Compound	Symmetry	Method	Remark	Total magnetic moment per formula unit [Bohr magnetons]
alpha-manganous sulfate	-	vdW-DF2	in its own antiferromagnetic order	0.00
GaHg$_2$F$_5$	Immm	DFT (PBE)	-	0.00
Tl$_2$Pd	I4/mcm	DFT (r2SCAN)	-	0.00
dicopper antimonide (Cu$_2$Sb)	Fm$\bar{3}$m	r2SCAN+rVV10	-	0.00
TaRb$_2$SbO$_6$	C2/m	DFT (r2SCAN)	-	0.00
FeAu	P4/nmm	PBEsol+SOC	-	2.67
Pt$_8$CsSi$_8$	I4$_1$/a	DFT (r2SCAN)	-	0.00
Na$_3$P$_2$S$_6$Cl	P1	r2SCAN+rVV10	-	0.00
Y$_2$La$_3$Si$_5$	P6$_3$/mmc	DFT (r2SCAN)	-	0.00
LiIO3	P63	r2SCAN+D4	-	0.00
IrZr$_6$Sb$_2$	P$\bar{6}$2m	DFT (r2SCAN)	-	0.00
SrAg2SiTe4	I-42m	r2SCAN+rVV10	-	0.00
Fe3AuAl4	P4/mmm	DFT (r2SCAN)	-	1.87
Co$_8$SiGe	P4/m	DFT (PBEsol)	another spin order may be lower	8.87
Sm4Fe3PdO12	P-1	DFT (r2SCAN)	4f moments left out	4.0
PuTe2	P4/nmm	DFT (r2SCAN)	-	5.06
TlCrO3	Pnma	r2SCAN+U	-	0.00
CuLaCaSi$_2$	Cmcm	DFT (r2SCAN)	-	0.00
SnTiCa$_2$O$_6$	P2$_1$/c	r2SCANh	-	0.00
Ni$_3$Co$_3$Fe	R3	DFT (r2SCAN)	-	10.23
NpAsS	P4/nmm	DFT (PBEsol)	another spin order may be lower	3.59
MgCuF4	Cmmm	revTPSS	other calculations of this phase find no net moment	1.00
Mn$_2$W$_2$SiB$_4$	Immm	DFT (r2SCAN)	-	4.31
BiSb3SiTe3	C2/m	r2SCAN+rVV10	-	0.00